amorphous Zr0.8Hf0.2O1.45N0.36 on SiGe
functional: dielectric-dependent PBE0
remark: a learned potential made the glass; this method failed its lab check
theoretical band-gap energy of the gate insulator: 4.455 eV